Simulation summary

Hg₂Fe₃O₂F₇ [#12] by r2SCAN+U → unit cell volume 388.9 Å³, number of atoms in the cell 28
Sc2AgAuSn2S8 [Imm2] by SOGGA11 → cell volume (28 atoms) 644.9 Å³, volume per atom 23.03 Å³
ZrNi2P2 [I4/mmm] by PBEsol → unit cell volume (Z = 2) 127.0 Å³
CaIrO₃ [#63] by LAK → unit cell volume (Z = 4) 232.4 Å³
W₂BSi [#187] by PBEsol → unit cell volume (4 atoms) 51.42 Å³
YOsB2 [Pnma] by r2SCAN → conventional cell volume (Z = 4) 199.2 Å³
ordered W₀.₅Mo₀.₅N [#166] by MACE-MPA-0 (machine-learned potential) → unit cell volume (hexagonal axes) 126.5 Å³, number of atoms in the cell 12, volume per atom 10.55 Å³
La₄PSe₃ [#139] by HSE12s → unit cell volume 447.8 Å³, number of formula units Z 2
ordered GaP₀.₆As₀.₄ [#44] by optB88-vdW → unit cell volume 437.3 Å³, number of atoms in the cell 20
V₂MoZrN₄ [#187] by r2SCAN → unit cell volume 79.21 Å³, number of formula units Z 1
ordered Cd₀.₂₅Mg₀.₇₅O [#166] by PBEsol → conventional cell volume (hexagonal axes) 246.2 Å³, number of atoms in the cell 24
Fe₃SiTe₂ [#194] by rVV10 → cell volume (12 atoms) 229.0 Å³
Ni₈Cu₃ [#12] by r2SCAN → unit cell volume (22 atoms) 236.1 Å³, volume per atom 10.73 Å³
ilmenite-type ZnSnO3 [R-3] by PET-OMat-S (machine-learned potential) → unit-cell volume (hexagonal axes, Z = 6) 357.8 Å³
β-quartz SiO₂ by PET-OMAD-S (machine-learned potential) → unit-cell volume (9 atoms) 124.7 Å³
Mg3Nb2O8 [I41/a] by r2SCAN → cell volume V (104 atoms) 1176 Å³
Ta₂W₂Mo [#107] by r2SCAN → volume of the conventional unit cell 165.5 Å³, number of formula units Z 2
Ca₆SnPbNF [#216] by PBEsol → cell volume V (Z = 4) 919.5 Å³
Ba₂PSbS₆ [#225] by PET-OMAD-S (machine-learned potential) → volume of the unit cell (40 atoms) 912.0 Å³
Mn2CoFe [P4/mmm] by r2SCAN (remark: doubtful) → unit cell volume (Z = 1) 47.42 Å³
BeCrCl₄ [#132] by r2SCAN+U → cell volume V 340.2 Å³, number of atoms in the cell 12
In5CP2N2 [C2/m] by PET-OMAD-S (machine-learned potential) → unit-cell volume 319.7 Å³, number of formula units Z 2
BaCr₂PaO₈ [#2] by r2SCAN+U → conventional cell volume 422.9 Å³, number of formula units Z 2
Mg2La3B [P2/m] by PBEsol → volume of the conventional unit cell 166.1 Å³, number of formula units Z 1, volume per atom 27.68 Å³
α-CaB₄O₇ by SCAN → cell volume 938.9 Å³, number of formula units Z 8
Lu₃Ru₂Hg [#123] by r2SCAN → cell volume 120.2 Å³, number of formula units Z 1, volume per atom 20.03 Å³
Sr₂PdCu₄Ge₃ [#115] by r2SCAN → volume of the unit cell (Z = 1) 183.2 Å³
TiMoSeTe₃ [#156] by rev-vdW-DF2 → volume of the unit cell 149.9 Å³, number of atoms in the cell 6, volume per atom 24.98 Å³
Rh₇Al [#225] by GFN1-xTB (tight binding) → cell volume 432.7 Å³, number of formula units Z 4
Cd₂Pb [#225] by PET-OMat-S (machine-learned potential) → cell volume V (12 atoms) 368.7 Å³
K2NiF4-type Ca₂GeO₄ by MACE-MPA-0 (machine-learned potential) → unit cell volume 169.8 Å³, number of atoms in the cell 14
TlUVO6 [P21/c] by r2SCAN → volume of the unit cell (36 atoms) 587.2 Å³, volume per atom 16.31 Å³